Calculated properties

r2SCAN+SOC run on B₂BiCaGaO₇ in Cmm2, free carriers (electrons) finished: absolute Seebeck coefficient S(T = 600 K) at doping level N = 1e+18 cm⁻³ = -695 μV K⁻¹, absolute Seebeck coefficient S(T = 600 K) at doping level N = 1e+19 cm⁻³ = -497 μV K⁻¹, absolute Seebeck coefficient S(T = 600 K) at doping level N = 1e+20 cm⁻³ = -302 μV K⁻¹, absolute Seebeck coefficient S(T = 600 K) at doping level N = 1e+21 cm⁻³ = -124 μV K⁻¹
r2SCAN run on Al₉Mn₂Sr in P6/mmm finished: Sr local moment = -0.04 μ_B, Mn local moment = 1.90 μ_B
PBEsol+DMFT run on Al₃RuSn₂Zr₃ in P6̄2m finished: calculated band gap Eg = 0.00 eV
r2SCAN+rVV10 run on cobalt (100) [Fm3̄m] with a HfW₂ (100) [Fd3̄m] overlayer finished: ideal work of separation = 4.54 J m⁻², minimum interfacial distance = 2.40 angstrom, work function difference (HfW₂ minus Co) = -0.30 eV
MS-B86bl run on Al₃CoCu₈Ti₄ in P4/mmm finished: magnetic moment per atom = 0.32 Bohr magnetons per atom
r2SCAN run on Zr3RhIrIn3 in P-6 finished: plasma frequency ωp = 3.4 eV, Fermi-surface rms of the electron group velocity = 0.52 ×10⁶ m/s, logarithmic average phonon frequency ω_log = 14 meV, Allen–Dynes root-mean-square phonon frequency ω2 = 16 meV, λ⟨ω²⟩ = 68 meV², energy below which phonons contribute 50% of the EPC constant λ = 14 meV
r2SCAN run on amorphous Ge₃₁Ga₁₁Se₄₈Te₁₀ (remark: a learned potential made the glass) finished: static dielectric constant ε0 = 15.470
HSE06 run on O₂PdSr in Cmme finished: calculated direct band gap = 0.66 eV, calculated band gap with SOC = 0.63 eV, calculated minimum vertical band gap in the presence of SOC = 0.66 eV
HSE06+D3 run on F₂H₃NOSSi in P1̄, 0.5 GPa finished: calculated band gap Eg = 7.16 eV
r2SCAN+rVV10 with HSE06 band edges run on lanthanum oxytelluride (101) [I4/mmm]/tin dioxide (110) [P4₂/mnm] heterojunction finished: valence-band edge of La₂O₂Te above that of SnO₂ = 3.49 eV, conduction-band edge of La₂O₂Te above that of SnO₂ = 3.26 eV
HSE12s run on Ag₂Al₈RhTi in P422 finished: density of states within about 0.4 eV of the Fermi energy = 0.358 states/eV per atom
r2SCAN run on EuPdSbO6 in P-31c finished: energy above the convex hull = 0.0 meV per atom, crystal binding energy relative to isolated atoms = 4.59 eV per atom, mass density = 6.72 g/cm3, E_form (SOC) = -1.717 eV per atom
HSE06 run on S₁₁V₉ in C2/m finished: calculated direct band gap = 0.58 eV
HSE06 run on Rh2ZnIn in P4/mmm, -2% biaxial strain in the (110) plane finished: volume = 14.5 A^3/atom
r2SCAN+SOC run on Fe5Al in Cmmm finished: μ₀M_spin = 2.05 T
HSE06 run on InO₈V₃ in P1 finished: clamped-ion dielectric permittivity ε(∞) = 4.96, refraction index = 2.23, birefringence δ = 0.186, reflectance in the transparent region below the gap = 0.145, electronic polarizability αe = 20.2 Å³ per formula unit